hexagonal MoSTe (space group P6<sub>3</sub>mc, No. 186), two-dimensional (2D) nanosheet, 3 ML; r2SCAN+D3(BJ); energy of cleavage: 0.70 J m⁻²
orthorhombic Ge<sub>2</sub>SSe (space group Pmc2<sub>1</sub>, No. 26), two-dimensional (2D) nanosheet, 1-layer slab; rev-vdW-DF2; energy of cleavage: 0.49 J m⁻²
monoclinic MgSn<sub>5</sub>O<sub>6</sub> (space group Cm, No. 8), two-dimensional (2D) nanosheet, 2 ML; PBE+D3(BJ); energy of cleavage: 0.52 J m⁻²
orthorhombic SnGeSe<sub>2</sub> (space group Pmc2<sub>1</sub>, No. 26), two-dimensional (2D) nanosheet, 2 ML; rev-vdW-DF2; energy of cleavage: 0.54 J m⁻²
TiS2 (space group P-3m1), sheet, 2 layers; DFT-LDA; energy of cleavage: 0.41 J m⁻²
β-V2O5 (space group P21/m), sheet, 2 layers; PBE+D3(BJ); energy of cleavage: 0.37 J m⁻²
ZrSnS2Se2 (space group P2/m), sheet, 3 layers; PBE+D3(BJ); energy of cleavage: 0.40 J m⁻²
2H-SnS2 (space group P-3m1), sheet, 1 layer; PBEsol+D3(BJ); energy of cleavage: 0.51 J m⁻²
monoclinic WMoTe<sub>4</sub> (space group C2/m, No. 12), two-dimensional (2D) nanosheet, 2 ML; rev-vdW-DF2; energy of cleavage: 0.35 J m⁻²
1T-germanium diiodide, two-dimensional (2D) nanosheet, 4 ML; rev-vdW-DF2; energy of cleavage: 0.22 J m⁻²
CdCl2-type cobalt chloride (space group R-3m, No. 166), two-dimensional (2D) nanosheet, 1-layer slab; rVV10; energy of cleavage: 0.27 J m⁻²
monoclinic Sb<sub>3</sub>GaSe<sub>4</sub>Te<sub>2</sub> (space group Cm, No. 8), two-dimensional (2D) nanosheet, 2 ML; r2SCAN+D3(BJ); energy of cleavage: 0.33 J m⁻²
monoclinic NbWS<sub>4</sub> (space group Pm, No. 6), two-dimensional (2D) nanosheet, 1-layer slab; PBE+D3(BJ); energy of cleavage: 0.61 J m⁻²
trigonal BiSbI<sub>6</sub> (space group P312, No. 149), two-dimensional (2D) nanosheet, 2 ML; r2SCAN+D3(BJ); energy of cleavage: 0.18 J m⁻²
rhombohedral YInSSe<sub>2</sub> (space group R3m, No. 160), two-dimensional (2D) nanosheet, 1-layer slab; PBE+D3(BJ); energy of cleavage: 0.34 J m⁻²
CdI2-type magnesium bromide, two-dimensional (2D) nanosheet, 3 ML; PBE+D3; energy of cleavage: 0.27 J m⁻²